We ran DFT-r2SCAN on monoclinic Ni2AlP (P21/c) and found that its abs. cross section per particle volume (small sphere in water, 400–700 nm) is 15 μm²/μm³ and its abs. cross section per particle volume (small sphere in water, 700–1350 nm) is 5.5 μm²/μm³.